Calculated properties

cubic CeO2, Mo(i) center; r²SCAN with HSE06 band edges (remark: further charges may be stable); unpaired electrons (charge +6) 0.00; unpaired electrons (charge +4) 2; unpaired electrons (charge +3) 1; unpaired electrons (charge +2) 0.00
GaN, V(N) center; r²SCAN with HSE06 band edges (remark: further charges may be stable); unpaired electrons (charge +3) 0.00; unpaired electrons (charge +1) 0.00; unpaired electrons (charge 0) 1; unpaired electrons (charge -1) 0.00
Sr6Sc2Al4O15 in C2, Mg(Sc) center; r²SCAN with HSE06 band edges; unpaired electrons (charge +1) 0.00; unpaired electrons (charge 0) 1; unpaired electrons (charge -1) 0.00
CuAlTe2 in I-42d, Te vacancy; r²SCAN+rVV10 with HSE06 band edges (remark: further charges may be stable); unpaired electrons (charge +2) 0.00; unpaired electrons (charge 0) 0.00; unpaired electrons (charge -1) 1; unpaired electrons (charge -2) 0.00
Ba(PF6)F in P-1, Na(Ba) center; r²SCAN with HSE06 band edges (remark: further charges may be stable); unpaired electrons (charge 0) 1; unpaired electrons (charge -1) 0.00
Ca2CuZn2P3 in P63/mmc, P vacancy, site 4f at 1/3 2/3 0.07; r²SCAN with HSE06 band edges; unpaired electrons (charge +1) 0.00; unpaired electrons (charge 0) 1; unpaired electrons (charge -1) 0.00
R-Nb2O5, N(O) center, site 4i at 0.15 0 0.51; r²SCAN with HSE06 band edges; unpaired electrons (charge +3) 0.00; unpaired electrons (charge +2) 1; unpaired electrons (charge -1) 0.00
ZnGa2GeN4 in I-42m, Ni on Zn's site; r²SCAN with HSE06 band edges (remark: further charges may be stable); unpaired electrons (charge +1) 3; unpaired electrons (charge 0) 2